Computed values

r2SCAN gives Y4MgFe (C2/m) a density of states at the Fermi level of 0.96 per eV per atom.
r2SCAN gives Ca1 Mg4 Si2 (P4_2/mnm, tetragonal) a density of states at the Fermi level of 0.31 per eV per atom.
r2SCAN predicts that B6 Nb2 Ta1 Ti2 (Cmmm, orthorhombic) has a density of states at the Fermi level of 0.19 per eV per atom.
r2SCAN gives Hf3Zn3C (Fd-3m) a density of states at the Fermi level of 0.58 per eV per atom.
r2SCAN predicts that B1 Gd1 Rh3 (Pm-3m, cubic) has a density of states at the Fermi level of 0.44 per eV per atom.
r2SCAN predicts that Y2MnPt4Al3 (P-4m2) has a density of states at the Fermi level of 0.54 per eV per atom.
r2SCAN+rVV10 gives Ba1 Pd2 Sb2 (I4/mmm, tetragonal) a density of states at the Fermi level of 0.39 per eV per atom.
r2SCAN gives Al2 C1 V3 (P4_132, cubic) a density of states at the Fermi level of 0.52 per eV per atom.
r2SCAN predicts that Cu1 Hf2 Pt1 (P2_1/m, monoclinic) has a density of states at the Fermi level of 0.57 per eV per atom.
r2SCAN gives Mg1 P6 Zr5 (C2/m, monoclinic) a density of states at the Fermi level of 0.34 per eV per atom.
r2SCAN predicts that Cu9 Mn3 P7 Sm2 (P-6, hexagonal) has a density of states at the Fermi level of 0.087 per eV per atom.
r2SCAN predicts that Sc3CuAu2In3 (P-62m) has a density of states at the Fermi level of 0.23 per eV per atom.